{"compound": "film of cubic CdS (110) on PbS (110), lattice match 2", "method": "r2SCAN+rVV10", "ideal work of separation [J m⁻²]": 0.883, "minimum atom–atom distance between film and substrate [Å]": 2.57, "interfacial dipole shift [eV]": 0.691}
{"compound": "TlAsO3", "space_group": "R-3, #148", "method": "HSE06 with spin-orbit coupling where it matters, over all directions", "average electron effective mass [m₀]": 0.87}
{"compound": "YVSn", "space_group": "P4/nmm", "method": "DFT (r2SCAN)", "wavelength of the dip in R(λ) [nm]": 570, "reflectance at the dip minimum [%]": 40}
{"compound": "La2CeTbN4", "space_group": "P2/m", "method": "DFT (r2SCAN)", "heat of formation [eV atom⁻¹]": -1.7}
{"compound": "LaAs2P3", "space_group": "P21/m, #11", "method": "HSE06+SOC", "intrinsic Seebeck coefficient at 600 K [μV/K]": 0}
{"compound": "Sr2Zn2In", "space_group": "Cmmm, #65", "method": "DFT (r2SCAN)", "interband imaginary permittivity ε″ at 0.5 eV": 41, "interband imaginary permittivity ε″ at 0.75 eV": 59, "interband imaginary permittivity ε″ at 1 eV": 38, "interband imaginary permittivity ε″ at 1.25 eV": 17, "interband imaginary permittivity ε″ at 1.5 eV": 9.5, "interband imaginary permittivity ε″ at 2 eV": 7.7}
{"compound": "K5NaBr6", "space_group": "C2/m, #12", "method": "r2SCAN+rVV10", "average electron effective mass [m₀]": 0.38}
{"compound": "PuBrF", "space_group": "P4/nmm, #129", "method": "r2SCAN+U", "total magnetic moment per atom [μB per atom]": 0.0}